DFT results

- MgCo6Ga6 (space group P6/mmm): DFT (PBEsol) conventional cell volume 166.2 Å³, number of formula units Z 1
- Cs12Li5AuTa6O24 (space group Cm, monoclinic): r2SCANh conventional cell volume (96 atoms) 2019 Å³
- Ga2InNAs2 (space group Cm, monoclinic): r2SCAN meta-GGA conventional cell volume 238.4 Å³, number of formula units Z 2
- HfTa6P4 (space group P-6m2, hexagonal): MACE-MPA-0 (machine-learned potential) conventional cell volume (11 atoms) 177.1 Å³